formula; space group; theory; remark; result
LiNa2Sb; P63/mmc; mBEEF; -; volume 25.0 Å³ per atom
NiFe2CrB4; Pmma; r²SCAN; the magnetic order is undecided; "largest atomic moment 1.96 μB; magnetisation 0.81 T; size of the spin polarisation at Fermi level 16 %; lead of parallel spins over the best other order 1 meV per magnetic atom"
In6Ni4Ba; I-42m; r²SCAN; -; states at the Fermi level 0.44 per eV per atom
Ba3FeRu2O9; P63/mmc; r²SCAN+U; -; "rms displacement along one axis at 0 K (Ba) 0.036 Å; rms displacement along one axis at 0 K (Fe) 0.040 Å; rms displacement along one axis at 0 K (Ru) 0.030 Å; rms displacement along one axis at 0 K (O) 0.058 Å"